Calculations on TiSiS4 [P-4m2] with PET-MAD-S 1.6+D3(BJ) (machine-learned potential) yield a cell volume of 133.8 Å³, a number of formula units Z of 1 and a volume per atom of 22.30 Å³.
With r²SCAN+rVV10, we obtain for TlNa2SbSe4 [I-4m2] a unit cell volume (16 atoms) of 391.7 Å³.
Calculations on TaRhCo2 [P4/mmm] with PET-OMat-S (machine-learned potential) yield a unit-cell volume (4 atoms) of 51.96 Å³.
Calculations on Chevrel phase CaMo6S8 with GFN1-xTB (tight binding) yield a cell volume V (hexagonal axes) of 796.7 Å³ and a number of atoms in the cell of 45.
With WC, we obtain for ZnS [P63/mmc] a unit-cell volume of 65.60 Å³ and a number of atoms in the cell of 4.
With r²SCAN, we obtain for RhRu5 [C2/m] a unit cell volume (12 atoms) of 163.6 Å³.
With rVV10, we obtain for C2H4N2Te2 [P21/c] a volume of the conventional unit cell (Z = 2) of 317.2 Å³.
With PET-OMAD-S (machine-learned potential), we obtain for Hg2Mg2SeTe3 [Fmm2] a unit-cell volume of 1031 Å³ and a number of atoms in the cell of 32.
Calculations on Si2C3 [Imm2] with r²SCAN+rVV10 yield a unit cell volume of 207.6 Å³ and a number of atoms in the cell of 20.
With PBEsol, we obtain for BaSrTe2 [R-3m] a volume of the unit cell (hexagonal axes) of 467.3 Å³ and a number of atoms in the cell of 12.
With PBE, we obtain for WDyB3 [P21/m] a unit-cell volume (10 atoms) of 115.1 Å³.
Calculations on NbHf2C3 [Pnma] with r²SCAN yield a unit cell volume of 288.7 Å³ and a number of atoms in the cell of 24.
Calculations on Pb2Ga4Ba3 [C2/m] with r²SCAN yield a cell volume V of 574.5 Å³ and a number of formula units Z of 2.
Calculations on Al3InO6 [Cm] with SevenNet-0 (machine-learned potential) yield a conventional cell volume of 217.5 Å³, a number of atoms in the cell of 20 and a volume per atom of 10.87 Å³.
Calculations on Sr2CN2F2 [P-3m1] with r²SCAN yield a unit cell volume (Z = 1) of 117.7 Å³.
Calculations on GaCoCr2 [P21/m] with r²SCAN yield a volume of the conventional unit cell (8 atoms) of 100.6 Å³.